Computed values

Compound	Space group	System	Method	Remark	Result
stibioclaudetite (SbAsO3)	-	electrons in the conduction band	r2SCAN with spin–orbit coupling	-	absolute Seebeck coefficient S(T = 300 K) at doping level N = 1e+18 cm⁻³ -565 μV/K; absolute Seebeck coefficient S(T = 300 K) at doping level N = 1e+19 cm⁻³ -368 μV/K; absolute Seebeck coefficient S(T = 300 K) at doping level N = 1e+20 cm⁻³ -184 μV/K; absolute Seebeck coefficient S(T = 300 K) at doping level N = 1e+21 cm⁻³ -55 μV/K
Fe4Al3	I4/mmm	(001) surface, 9.8 Å film	HSE	doubtful	E_vac − EF 3.7 eV
Sc5HfAl2	Pbam	-	r²SCAN	-	elastic stiffness constant C11 143 GPa; elastic stiffness constant C12 22.2 GPa; elastic stiffness constant C13 46.4 GPa; elastic stiffness constant C22 138 GPa; elastic stiffness constant C23 45.7 GPa; elastic stiffness constant C33 120 GPa
Ca3EuBr8	R-3m	-	r2SCAN+rVV10	-	average net Bader charge per Ca atom 1.57 e; average net Bader charge per Eu atom 1.51 e; average net Bader charge per Br atom -0.78 e
delta′-Ti2N	-	neutral N-site vacancy	r²SCAN	-	ΔM_tot per vacancy 0.00 Bohr magnetons
YTeS	Immm	-	r2SCAN+rVV10	-	heat of formation -1.8 eV atom⁻¹
La2Pt4CuAl3	P-4m2	-	r²SCAN	-	DOS at EF 0.61 per eV per atom
AuZn	I4_1/amd	-	r²SCAN	-	ρλ along the worst axis 18.5 ×10⁻¹⁶ Ω m²
Nb2Fe	P-3m1	at the lattice parameters of Nb2Ru	HSE	doubtful; without LO-TO splitting	highest Γ-point phonon frequency 236 1/cm
Ta2AlC MAX phase	-	-	PBEsol with spin–orbit coupling	-	energy below which phonons contribute half of the electrical resistivity at 77 K 17 meV
PbFe(TeO3)2	C2/c	-	r2SCAN+U+rVV10	-	electric field gradient Vzz at Pb -8.18 ×10²¹ V/m²; (Vxx − Vyy)/Vzz at the Pb site 0.57; electric field gradient Vzz at Fe 8.79 ×10²¹ V/m²; (Vxx − Vyy)/Vzz at the Fe site 0.94; electric field gradient Vzz at Te -45.3 ×10²¹ V/m²; (Vxx − Vyy)/Vzz at the Te site 0.16
a-Te-Sb (34 at.% Sb, balance Te)	-	-	r2SCAN+rVV10	a learned potential made the glass	mass per unit volume 5.92 g/cm3
Ni4ZnN	C2/c	-	r²SCAN	-	3d-projected local density of states at the Fermi level per eV per nickel atom 0.64; 3d-projected local density of states at the Fermi level per eV per zinc atom 0.012; 2p-projected local density of states at the Fermi level per eV per nitrogen atom 0.34
Y5Pd2Sb	I4/mcm	-	r²SCAN	-	ρλ along the worst axis 37.1 ×10⁻¹⁶ Ω m²
CoNi2Cu3Sn6	P3m1	-	MACE-MPA-0 (machine-learned potential)	-	lowest zone-center optical phonon frequency (negative if imaginary) 46.96 1/cm
Pb4S3Te	Amm2	-	SevenNet-0 (machine-learned potential)	-	cell volume per atom 30 Å3/atom
CsVBr3	P63/mmc	at 300 K	r2SCAN+U+rVV10	-	grain-interior phonon thermal conductivity parallel to a at 100 nm grain size 0.48 W/m·K; lattice thermal conductivity κL of an individual 100 nm crystallite along the b axis 0.48 W/m·K; lattice contribution to the thermal conductivity along c within one grain of size 100 nm 1.9 W/m·K
BaCuScS3	Cmcm	-	r²SCAN	-	fixed-lattice dE_VBM/dT at room temperature 0.10 meV/K; shift of the valence band top due to zero-point vibrations in a fixed cell 57 meV; phonon-induced shift of the valence band top at room temperature in a fixed cell 71 meV
YIrAl2	Cmcm	-	r²SCAN	-	heat of formation -0.9 eV atom⁻¹
Sr2AgRuO6	R3	-	r²SCAN	-	heat of formation -1.7 eV atom⁻¹
Sc2TaFe	Imm2	-	r²SCAN	-	K0 91 GPa
La2SnTe4	C2/m	-	r2SCAN+rVV10	-	cell volume per atom 39 Å3/atom
V5GaAl2	I4/mmm	-	r²SCAN	-	computed bandgap energy 0.0 eV
Cr2Ag2SbS6	C2/m	(010) slab, d_slab = 10.7 Å	TM	-	VBM depth below vacuum 5.1 eV
Be2As2O7	C2/c	-	r2SCAN shifted to the HSE06 gap	-	index of refraction at 589 nm approximately perpendicular to the bc-plane 1.71; refractive index (589 nm, 3° from c) 1.72; real part of the refractive index for E ∥ b at 589 nm 1.74
Rh5In4Sn	P4/mmm	-	r²SCAN	-	mean ε2 over 800–2500 nm (interband only, no Drude term) 17
La2YZrO	P4/mmm	-	r2SCAN+rVV10	-	lightness in the CIE L*a*b* color space 83; color coordinate a* 1; yellowness (b*) 3; chroma (C*ab) 3
CaCuMnGe2	I-4m2	-	GGA-PBEsol	without LO-TO splitting	highest Γ-point phonon frequency 262 1/cm
Al4TiO8	C2/m	-	r2SCAN shifted to the HSE06 gap	-	lowest photon energy with direct absorption coefficient α_dir ≥ 1 μm⁻¹ 4.57 eV; computed absorption threshold measured from the band-gap energy 0.39 eV; lowest photon energy with direct absorption coefficient α_dir ≥ 10 μm⁻¹ 5.14 eV; coefficient of direct absorption for 589 nm light 0.00 per μm; theoretical maximum power conversion efficiency of a 0.5 μm thick solar cell from direct absorption 0.0 %
Lu2Si2O7	P21/c	electrons	HSE06 with spin–orbit coupling	-	absolute Seebeck coefficient S(T = 300 K) at doping level N = 1e+18 cm⁻³ -392 μV/K; absolute Seebeck coefficient S(T = 300 K) at doping level N = 1e+19 cm⁻³ -203 μV/K; absolute Seebeck coefficient S(T = 300 K) at doping level N = 1e+20 cm⁻³ -63 μV/K
Pd2In3Sn	Pn-3m	-	r²SCAN	-	cell volume per atom 22 Å3/atom
YP5O14	C2/c	N substitutional on O, at (0.24, 0.24, 0.64), Wyckoff 8f, defect E_form minimized over allowed chemical potentials	r2SCAN with HSE06 band edges	further charges may be stable	energy of formation for net charge 0 with the electron chemical potential at the VBM 2.31 eV; energy of formation for net charge -1 with the electron chemical potential at the VBM 4.49 eV